Calculated properties

We ran r²SCAN on orthorhombic IrCu3Zn4 (Pmma, orthorhombic) and found that its ε′(633 nm) is -12 and its ε″(633 nm) is 14.

When trigonal BaMgZn2Ga2 (P-3m1, trigonal) is calculated with r²SCAN, the ε′(633 nm) is 6.0 and the ε″(633 nm) is 29.

We ran r2SCAN+rVV10 on trigonal SiBiP (P3m1, trigonal) and found that its ε′(633 nm) is 7.2 and its ε″(633 nm) is 3.0.

We ran r²SCAN on rhombohedral PdAu6 (R-3m, rhombohedral) and found that its ε′(633 nm) is -11 and its ε″(633 nm) is 11.